Ni4B3 in C2/c / r2SCAN meta-GGA / total magnetic moment per atom 0.00 μB/atom
FeCo2Rh in Pmm2, orthorhombic / r2SCAN meta-GGA (remark: not the ground state) / total magnetic moment per atom 1.90 μB/atom
Al2VO(BO3)2 in R32 / r2SCAN+U / total magnetic moment per atom 0.00 μB/atom
ZnCrF6 in R-3 / MS-B86bl / total magnetic moment per atom 0.25 μB/atom
BiAlGe6O16 in Pmmn, orthorhombic / r2SCAN meta-GGA / total magnetic moment per atom 0.00 μB/atom
K2CdO2 in Pbcn, orthorhombic / r2SCAN+rVV10 / total magnetic moment per atom 0.00 μB/atom
L12 CrPd3 in Pm-3m, +6.75% shear strain between [110] and [001] / r2SCAN meta-GGA (remark: not the ground state) / total magnetic moment per atom 0.80 μB/atom
RbAm2Cl8 in C2/m, monoclinic / r2SCAN+rVV10 / total magnetic moment per atom 1.00 μB/atom
ordered Mg0.2Zn0.8S in Cmc2_1, orthorhombic / r2SCAN meta-GGA / total magnetic moment per atom 0.00 μB/atom
Sc12Ni5Ga in Immm / r2SCAN meta-GGA / total magnetic moment per atom 0.00 μB/atom
green phase Y211 / PBE0 (remark: in its own antiferromagnetic order) / total magnetic moment per atom 0.00 μB/atom
GdScO2 in R-3m, at 8 GPa / DFT (PBEsol) / total magnetic moment per atom 1.75 μB/atom
Fe3CuO in Pm-3m, cubic / PBEsol+SOC / total magnetic moment per atom 1.36 μB/atom
RuFe2ZnC in P4/mmm, tetragonal, [001] axis strained by +3.6%, remaining dimensions unchanged / DFT (PBEsol) / total magnetic moment per atom 0.78 μB/atom
Sr2AgWO6 in C2/m, monoclinic / r2SCAN meta-GGA / total magnetic moment per atom 0.00 μB/atom
SrGe3S4 in Pm, monoclinic / r2SCAN+rVV10 / total magnetic moment per atom 0.00 μB/atom
Cr5Ga in Cmmm / r2SCAN meta-GGA / total magnetic moment per atom 0.00 μB/atom
BaLa2Sc2Ru2As2O5 in I4/mmm, tetragonal / r2SCAN meta-GGA / total magnetic moment per atom 0.00 μB/atom
LaNi2Al3 in Cmcm, orthorhombic / r2SCAN meta-GGA / total magnetic moment per atom 0.00 μB/atom
CsTl2FeCl5 in I4/mcm, tetragonal / r2SCAN+U+rVV10 / total magnetic moment per atom 0.00 μB/atom
Fe3Rh4In in P4/mmm, tetragonal / r2SCAN meta-GGA / total magnetic moment per atom 1.68 μB/atom
Co4Rh in I4/m, tetragonal / PBEsol+SOC / total magnetic moment per atom 1.48 μB/atom
CsCoScSe3 in Cmcm, orthorhombic / r2SCAN+rVV10 / total magnetic moment per atom 0.00 μB/atom
MnRh2As in Immm, orthorhombic / r2SCAN meta-GGA / total magnetic moment per atom 1.08 μB/atom
Ni3Sn(PO4)4 in Pm, monoclinic / r2SCAN+U / total magnetic moment per atom 0.17 μB/atom
Zr2O4(CO2) in R-3m, rhombohedral / r2SCAN+rVV10 / total magnetic moment per atom 0.00 μB/atom
BaZrO2 in P3m1, trigonal / r2SCAN meta-GGA / total magnetic moment per atom 0.02 μB/atom
AgMnAuAsTe4 in I-4, tetragonal / r2SCAN meta-GGA / total magnetic moment per atom 0.50 μB/atom
CuTi4Se8 in F-43m / r2SCAN+rVV10 (remark: the magnetic order is undecided) / total magnetic moment per atom 0.04 μB/atom
CoMnO2 in I-42d / r2SCAN+U / total magnetic moment per atom 0.50 μB/atom
CrAl4 in I4/m, tetragonal, (1 0 0) slab, 9.7 Å slab / r2SCAN+SOC (remark: doubtful) / total magnetic moment per atom 0.24 μB/atom
RhCo7 in Fm-3m, cubic / DFT (PBEsol) / total magnetic moment per atom 1.54 μB/atom